{"formula": "tetragonal La8ZnBi5", "sg": "I-4", "xc": "r2SCAN+rVV10", "shear modulus G [GPa]": 22.8, "modulus of elasticity in tension [GPa]": 58.6, "Poisson ratio (ν)": 0.29, "calculated density [g/cm3]": 7.91, "bulk modulus under hydrostatic loading [GPa]": 45.3, "universal elastic anisotropy index": 0.30}
{"formula": "cubic KBiF6", "sg": "Ia-3", "xc": "r2SCAN", "shear modulus G [GPa]": 7.8, "modulus of elasticity in tension [GPa]": 20.4, "Poisson ratio (ν)": 0.31, "calculated density [g/cm3]": 4.38, "bulk modulus under hydrostatic loading [GPa]": 17.8, "universal elastic anisotropy index": 1.3}
{"formula": "tetragonal VW8", "sg": "I4/mmm", "xc": "r2SCAN", "shear modulus G [GPa]": 149, "modulus of elasticity in tension [GPa]": 386, "Poisson ratio (ν)": 0.29, "calculated density [g/cm3]": 18, "bulk modulus under hydrostatic loading [GPa]": 306, "universal elastic anisotropy index": 0.05}
{"formula": "triclinic SrMgFe(PO4)2", "sg": "P-1", "xc": "r2SCAN+U", "shear modulus G [GPa]": 41.5, "modulus of elasticity in tension [GPa]": 108, "Poisson ratio (ν)": 0.30, "calculated density [g/cm3]": 3.84, "bulk modulus under hydrostatic loading [GPa]": 86.4, "universal elastic anisotropy index": 0.72}